{"compound": "W (110)–orthorhombic perovskite-structured NaTaO3 (120) interface", "method": "r2SCAN+rVV10", "film–substrate separation [Å]": 1.37}
{"compound": "Pd (001)–β-NaFeO2-structured MgSiN2 (010) interface", "method": "r2SCAN+rVV10", "film–substrate separation [Å]": 1.59}
{"compound": "Co (0001)–cubic perovskite-structured KMgF3 (110) interface", "method": "r2SCAN+rVV10", "film–substrate separation [Å]": 2.11}
{"compound": "Pt(001) on SrHfO3(001) (orthorhombic perovskite structure)", "method": "r2SCAN+rVV10", "film–substrate separation [Å]": 1.95}
{"compound": "Ru (0001)–Si3N4 (10−10) (β-silicon nitride type) interface", "method": "r2SCAN+rVV10", "film–substrate separation [Å]": 1.93}
{"compound": "Fe (110)–TiO2 (110) (brookite type) interface", "method": "r2SCAN+rVV10", "film–substrate separation [Å]": 1.46}
{"compound": "Cr(110) on Sr-ended SrZrO3(010) (orthorhombic perovskite structure)", "method": "r2SCAN+rVV10", "film–substrate separation [Å]": 2.39}
{"compound": "Rh (001)–zircon-structured HfSiO4 (100) interface", "method": "r2SCAN+rVV10", "film–substrate separation [Å]": 1.92}